DFT results

1. tetragonal CaPbTe₂ (space group P4/mmm): PW91 (remark: doubtful: it includes the strain energy of another functional's geometry) excess enthalpy over a mechanical mixture of Fm3̄m CaTe and Fm3̄m PbTe 11.85 meV per atom